First-principles data

* cubic ZrRh₂Be in Fm3̄m, cubic, element: Be: PBEsol, harmonic, at constant volume harmonic heat capacity at 298 K by PBEsol 91.2 J/(mol K)
* InAlN2 in I-42d: DFT (PBEsol) lowest optical phonon at the zone centre (negative if imaginary) 146.0 cm⁻¹, mean linear thermal expansion coefficient at 300 K 3.418 10⁻⁶/K, mean Grüneisen parameter at 300 K 0.748, heat capacity at constant pressure at 300 K 70.20 J/(mol K), entropy at 298.15 K 66.04 J/(mol K)